Calculated properties

With DFT-r2SCAN, we obtain for tetragonal Ta₂Ru₃ (I4/mmm, No. 139) (remark: the magnetic order is undecided) a largest atomic magnetic moment of 0.26 μ_B, a saturation magnetic polarisation Js of 0.07 T, an unsigned degree of spin polarisation at EF of 43 % and a ferromagnetic stabilization energy relative to the lowest competing magnetic order of 1 meV per magnetic atom.
With r2SCAN+U, we obtain for 6H-perovskite Ba₃FeIr₂O₉ a calculated energy gap Eg in the insulating spin channel of 2.75 eV.
With DFT-r2SCAN, we obtain for trigonal TiNbAlC (P3̄m1, No. 164) an elastic modulus c11 of 330 GPa, an elastic modulus c12 of 90.1 GPa, an elastic modulus c13 of 85.9 GPa, an elastic modulus c33 of 306 GPa, an elastic modulus c44 of 133 GPa and an elastic modulus c14 of 9.4 GPa.
With DFT-r2SCAN, we obtain for trigonal HfZr₂Mn₈Al (P3m1, No. 156) an avg. Bader charge (Hf) of 1.18 e, an avg. Bader charge (Zr) of 1.19 e, an avg. Bader charge (Mn) of -0.48 e and an avg. Bader charge (Al) of 0.29 e.
With DFT-r2SCAN, we obtain for La2PdGa3 (Fmmm) a reflectivity (450 nm) of 42 %, a reflectivity (550 nm) of 43 %, a reflectivity (633 nm) of 46 % and a reflectivity (650 nm) of 46 %.
Calculations on the (011) facet of orthorhombic CoGe (Pnma, No. 62) (terminated by Ge over Co, from the bulk band edges) with DFT-HSE06 yield a surface ionization potential (IP) of 4.5 eV.
Calculations on CsLiCrTe3 (P21/m) with r2SCAN+rVV10 yield a chromium site moment of 3.08 μ_B.
With DFT-r2SCAN, we obtain for orthorhombic CsSr₂BiO₅ (Immm, No. 71) a band gap Eg neglecting spin-orbit coupling (r2SCAN) of 1.78 eV.
Calculations on monoclinic K₂MnCl₄F₂ (C2/m, No. 12) with r2SCAN+U shifted to the HSE06 gap yield a calculated offset of the absorption onset above the band gap of 0.18 eV, a direct optical absorption onset E_onset at 10 μm⁻¹ of 2.80 eV, a linear absorption coefficient (direct transitions, 589 nm) of 0.00 per μm and an ideal solar conversion efficiency of a 0.5 micron thick PV cell without phonon-assisted absorption of 12.7 %.
With r2SCAN with HSE06 band edges, we obtain for a Mg dopant on an In site (MgIn) in monoclinic Cu₂HgIn₂S₅ (Cm, No. 8) (2a site at (0.79, 0, 0.81)) an acceptor level (0/1−) above Ev of 0.03 eV and an acceptor level (0/1−) below Ec of 0.72 eV.
With r2SCAN with spin–orbit coupling, we obtain for holes in the valence band of orthorhombic Cs₂SiAs₂ (Ibam, No. 72) a Seebeck coefficient at 900 K and a carrier concentration of 1e+18 cm⁻³ of 644 μV/K, a Seebeck coefficient at 900 K and a carrier concentration of 1e+19 cm⁻³ of 449 μV/K, a Seebeck coefficient at 900 K and a carrier concentration of 1e+20 cm⁻³ of 257 μV/K and a Seebeck coefficient at 900 K and a carrier concentration of 1e+21 cm⁻³ of 88 μV/K.
Calculations on rhombohedral Sr₇Sn(BO₃)₆ (R3̄, No. 148) (at T = 300 K) with DFT-r2SCAN yield a median mean free path of heat-carrying phonons of 9.9 nm, a median group velocity of heat-carrying phonons of 2.6 km/s and a κ-weighted median phonon relaxation time of 4.0 ps.